DFT results

Zr2AlSe in Cmcm | r2SCAN | partial DOS of Zr 4d states at E$_F$ per eV and Zr atom 0.72 | partial DOS of Al 3p states at E$_F$ per eV and Al atom 0.13 | partial DOS of Se 4p states at E$_F$ per eV and Se atom 0.057
strontium thallium silicide (Sr$_2$TlSi$_2$) in Cmmm | r2SCAN | partial DOS of Sr 4d states at E$_F$ per eV and Sr atom 0.36 | partial DOS of Tl 6s states at E$_F$ per eV and Tl atom 0.064 | partial DOS of Tl 6p states at E$_F$ per eV and Tl atom 0.49 | partial DOS of Si 3p states at E$_F$ per eV and Si atom 0.30
La2NbO5 in Pnma | r2SCAN | partial DOS of La 5d states at E$_F$ per eV and La atom 0.027 | partial DOS of La 4f states at E$_F$ per eV and La atom 0.013 | partial DOS of Nb 4d states at E$_F$ per eV and Nb atom 1.00 | partial DOS of O 2p states at E$_F$ per eV and O atom 0.041
La-Ga compound LaGa$_4$ in I4/mmm | r2SCAN | partial DOS of La 5d states at E$_F$ per eV and La atom 0.40 | partial DOS of La 4f states at E$_F$ per eV and La atom 0.14 | partial DOS of Ga 4s states at E$_F$ per eV and Ga atom 0.054 | partial DOS of Ga 4p states at E$_F$ per eV and Ga atom 0.17
La2Co3 in Fdd2 | r2SCAN | partial DOS of La 5d states at E$_F$ per eV and La atom 0.48 | partial DOS of La 4f states at E$_F$ per eV and La atom 0.035 | partial DOS of Co 3d states at E$_F$ per eV and Co atom 0.28
calcium lanthanum yttrium sulfide (Ca$_3$La$_3$YS$_8$) in R-3m | r2SCAN+rVV10 | partial DOS of Ca 3d states at E$_F$ per eV and Ca atom 0.26 | partial DOS of La 5d states at E$_F$ per eV and La atom 0.81 | partial DOS of La 4f states at E$_F$ per eV and La atom 0.094 | partial DOS of Y 4d states at E$_F$ per eV and Y atom 0.25 | partial DOS of S 3p states at E$_F$ per eV and S atom 0.043
zirconium titanium palladium arsenide (Zr$_2$TiPd$_4$As$_4$) in Pm | r2SCAN | partial DOS of Zr 4d states at E$_F$ per eV and Zr atom 0.22 | partial DOS of Ti 3d states at E$_F$ per eV and Ti atom 0.47 | partial DOS of Pd 4d states at E$_F$ per eV and Pd atom 0.083 | partial DOS of As 4s states at E$_F$ per eV and As atom 0.005 | partial DOS of As 4p states at E$_F$ per eV and As atom 0.077
Mg4RhPt3 in I4/mmm | r2SCAN | partial DOS of Rh 4d states at E$_F$ per eV and Rh atom 0.17 | partial DOS of Pt 5d states at E$_F$ per eV and Pt atom 0.13
La$_6$SbAs$_2$Se$_3$ in C2/m | r2SCAN+rVV10 | partial DOS of La 5d states at E$_F$ per eV and La atom 0.59 | partial DOS of La 4f states at E$_F$ per eV and La atom 0.11 | partial DOS of Sb 5s states at E$_F$ per eV and Sb atom 0.002 | partial DOS of Sb 5p states at E$_F$ per eV and Sb atom 0.098 | partial DOS of As 4s states at E$_F$ per eV and As atom 0.001 | partial DOS of As 4p states at E$_F$ per eV and As atom 0.063
Ag$_2$SbCl$_8$ in C2/m | r2SCAN+rVV10 | partial DOS of Ag 4d states at E$_F$ per eV and Ag atom 0.22 | partial DOS of Sb 5s states at E$_F$ per eV and Sb atom 0.032 | partial DOS of Sb 5p states at E$_F$ per eV and Sb atom 0.008 | partial DOS of Cl 3p states at E$_F$ per eV and Cl atom 0.14
Y-Rh-Ag compound Y$_3$RhAg in C2/m | r2SCAN | partial DOS of Y 4d states at E$_F$ per eV and Y atom 0.96 | partial DOS of Rh 4d states at E$_F$ per eV and Rh atom 0.21 | partial DOS of Ag 4d states at E$_F$ per eV and Ag atom 0.075
ordered MgHf$_{0.5}$Ti$_{0.5}$Rh$_2$ in P4/mmm | r2SCAN | partial DOS of Hf 5d states at E$_F$ per eV and Hf atom 0.21 | partial DOS of Ti 3d states at E$_F$ per eV and Ti atom 0.38 | partial DOS of Rh 4d states at E$_F$ per eV and Rh atom 0.11
Ni-Cu compound Ni$_7$Cu$_3$ in C2/m | r2SCAN | partial DOS of Ni 3d states at E$_F$ per eV and Ni atom 0.88 | partial DOS of Cu 3d states at E$_F$ per eV and Cu atom 0.21
Pt-Sn compound PtSn$_2$ in P2$_1$/c | r2SCAN | partial DOS of Pt 5d states at E$_F$ per eV and Pt atom 0.15 | partial DOS of Sn 5s states at E$_F$ per eV and Sn atom 0.053 | partial DOS of Sn 5p states at E$_F$ per eV and Sn atom 0.47
La-Ni-Sn compound LaNi$_6$Sn$_6$ in Immm | r2SCAN | partial DOS of La 5d states at E$_F$ per eV and La atom 0.59 | partial DOS of La 4f states at E$_F$ per eV and La atom 0.047 | partial DOS of Ni 3d states at E$_F$ per eV and Ni atom 0.60 | partial DOS of Sn 5s states at E$_F$ per eV and Sn atom 0.043 | partial DOS of Sn 5p states at E$_F$ per eV and Sn atom 0.24
Nb$_4$InC$_2$O in P-6m2 | r2SCAN | partial DOS of Nb 4d states at E$_F$ per eV and Nb atom 0.54 | partial DOS of In 5s states at E$_F$ per eV and In atom 0.053 | partial DOS of In 5p states at E$_F$ per eV and In atom 0.18 | partial DOS of C 2p states at E$_F$ per eV and C atom 0.081 | partial DOS of O 2p states at E$_F$ per eV and O atom 0.098
Zr-Ru-Al compound ZrRu$_4$Al$_3$ in P4/mmm | r2SCAN | partial DOS of Zr 4d states at E$_F$ per eV and Zr atom 0.20 | partial DOS of Ru 4d states at E$_F$ per eV and Ru atom 1.18 | partial DOS of Al 3p states at E$_F$ per eV and Al atom 0.18
strontium magnesium cobalt hydride (SrMg$_2$CoH$_8$) in P-3m1 | r2SCAN | partial DOS of Sr 4d states at E$_F$ per eV and Sr atom 0.32 | partial DOS of Co 3d states at E$_F$ per eV and Co atom 0.69 | partial DOS of H 1s states at E$_F$ per eV and H atom 0.053
lanthanum gallium telluride (La$_3$GaTe$_2$) in Fddd | r2SCAN+rVV10 | partial DOS of La 5d states at E$_F$ per eV and La atom 0.34 | partial DOS of La 4f states at E$_F$ per eV and La atom 0.053 | partial DOS of Ga 4s states at E$_F$ per eV and Ga atom 0.001 | partial DOS of Ga 4p states at E$_F$ per eV and Ga atom 0.73 | partial DOS of Te 5s states at E$_F$ per eV and Te atom 0.002 | partial DOS of Te 5p states at E$_F$ per eV and Te atom 0.056
Co-Ni-Ga compound CoNiGa$_2$ in Cmcm | r2SCAN | partial DOS of Co 3d states at E$_F$ per eV and Co atom 0.33 | partial DOS of Ni 3d states at E$_F$ per eV and Ni atom 0.22 | partial DOS of Ga 4s states at E$_F$ per eV and Ga atom 0.026 | partial DOS of Ga 4p states at E$_F$ per eV and Ga atom 0.14
zirconium niobium arsenide (ZrNb$_2$As) in Cmcm | r2SCAN | partial DOS of Zr 4d states at E$_F$ per eV and Zr atom 0.42 | partial DOS of Nb 4d states at E$_F$ per eV and Nb atom 0.58 | partial DOS of As 4s states at E$_F$ per eV and As atom 0.007 | partial DOS of As 4p states at E$_F$ per eV and As atom 0.044
Lu5Ge3C in P63/mcm | r2SCAN | partial DOS of Lu 5d states at E$_F$ per eV and Lu atom 0.62 | partial DOS of Lu 4f states at E$_F$ per eV and Lu atom 0.009 | partial DOS of Ge 4s states at E$_F$ per eV and Ge atom 0.009 | partial DOS of Ge 4p states at E$_F$ per eV and Ge atom 0.54 | partial DOS of C 2p states at E$_F$ per eV and C atom 0.66
scandium hafnium gallium nitride (Sc$_2$Hf$_4$Ga$_3$N$_3$) in C2/c | r2SCAN | partial DOS of Sc 3d states at E$_F$ per eV and Sc atom 0.37 | partial DOS of Hf 5d states at E$_F$ per eV and Hf atom 0.38 | partial DOS of Ga 4s states at E$_F$ per eV and Ga atom 0.019 | partial DOS of Ga 4p states at E$_F$ per eV and Ga atom 0.14 | partial DOS of N 2p states at E$_F$ per eV and N atom 0.028
Sc-Ru-Zn-Ga compound Sc$_4$Ru$_2$ZnGa in R-3m | r2SCAN | partial DOS of Sc 3d states at E$_F$ per eV and Sc atom 0.48 | partial DOS of Ru 4d states at E$_F$ per eV and Ru atom 0.59 | partial DOS of Zn 3d states at E$_F$ per eV and Zn atom 0.017 | partial DOS of Ga 4s states at E$_F$ per eV and Ga atom 0.11 | partial DOS of Ga 4p states at E$_F$ per eV and Ga atom 0.39